Calculated properties

ZrSiC2 in #156 / DFT (PBEsol) / unit cell volume: 52.71 Å³ / number of atoms in the cell: 4
RbTiH4 in #115 / r2SCAN meta-GGA / unit-cell volume (Z = 1): 85.20 Å³
ZrSe2 in #166 / PET-OMat-S+D3(BJ) (machine-learned potential) / cell volume (hexagonal axes, Z = 3): 225.5 Å³
Sn2CSiO8 in #65 / DFT (PBEsol) / unit cell volume: 263.2 Å³ / number of atoms in the cell: 24
TaSiP in #129 / WC / unit-cell volume (Z = 2): 89.66 Å³ / volume per atom: 14.94 Å³
CoPtPdNi5 in #123 / PET-OMat-S (machine-learned potential) / conventional cell volume (8 atoms): 96.57 Å³
rock-salt SrSe in Fm-3m / DFT (PBEsol) / cell volume (Z = 4): 237.8 Å³
V3Ta2Al in P4/mmm / r2SCAN meta-GGA / unit-cell volume: 91.44 Å³ / number of formula units Z: 1 / volume per atom: 15.24 Å³
MgOsO4 in #13 / r2SCAN+rVV10 / cell volume V: 128.7 Å³ / number of formula units Z: 2
ZrPdNiSi2 in #119 / MS-PBEl / conventional cell volume: 146.8 Å³ / number of formula units Z: 2
MnFe3Co4 in #166 / r2SCAN meta-GGA / conventional cell volume (hexagonal axes): 280.1 Å³ / number of atoms in the cell: 24
TlCl in #225 / r2SCAN meta-GGA / conventional cell volume: 266.6 Å³ / number of atoms in the cell: 8
Ta2Te3 in P21/m / DFT (PBEsol) (remark: doubtful: the cell's symmetry or starting geometry may have kept it from a lower structure) / unit cell volume: 252.3 Å³ / number of formula units Z: 2
HfSi3O8 in #160 / DFT (PBEsol) / volume of the unit cell (hexagonal axes): 724.1 Å³ / number of atoms in the cell: 36
Zr2Al in I4/mcm / EAM (force field) / unit cell volume: 256.3 Å³ / number of formula units Z: 4
HgO in #216 / DFT-LDA / unit cell volume (8 atoms): 136.2 Å³
alpha-Cd3P2 / vdW-DF2 / unit cell volume: 1086 Å³ / number of formula units Z: 8
Pd2Cd3 in P-3m1 / HSE06 hybrid DFT / unit cell volume: 99.96 Å³ / number of atoms in the cell: 5 / volume per atom: 19.99 Å³
HfSe2IBr in #5 / r2SCAN+D3(BJ) / unit cell volume: 603.4 Å³ / number of atoms in the cell: 20
TiNbPd14 in #65 / GFN1-xTB (tight binding) / cell volume V: 496.3 Å³ / number of formula units Z: 2 / volume per atom: 15.51 Å³
Ti2SnSi3C6 in #1 / HSEsol / unit cell volume (12 atoms): 145.7 Å³
CdIn2SnO6 in #148 / r2SCAN meta-GGA / unit cell volume (hexagonal axes, 30 atoms): 404.3 Å³ / volume per atom: 13.48 Å³
Ga2PAs in #156 / DFT (PBEsol) / unit cell volume (4 atoms): 85.30 Å³
Ta3In in #123 / GAM / unit-cell volume (4 atoms): 75.90 Å³
SnS2 in #227 / PET-MAD-S 1.6 (machine-learned potential) / volume of the conventional unit cell (Z = 16): 1132 Å³
MnVTe4 in P2/m / r2SCAN+rVV10 / unit cell volume: 157.6 Å³ / number of formula units Z: 1 / volume per atom: 26.26 Å³
MnIn8(PF6)7F6 in #1 / r2SCAN meta-GGA / cell volume V: 951.0 Å³ / number of formula units Z: 1 / volume per atom: 14.86 Å³
Ag in Fm-3m / DFT-LDA / unit-cell volume: 65.24 Å³ / number of atoms in the cell: 4
CuNiP in P4/nmm / revTPSS / unit cell volume (6 atoms): 70.74 Å³
C18H18ClNOS in P-1 / r2SCAN+rVV10 / unit-cell volume: 775.2 Å³ / number of atoms in the cell: 80
O in #136 / r2SCAN+rVV10 / volume of the conventional unit cell: 59.56 Å³ / number of atoms in the cell: 4
InAl5As3Bi3 in #156 / HSE06 hybrid DFT / unit cell volume (12 atoms): 337.6 Å³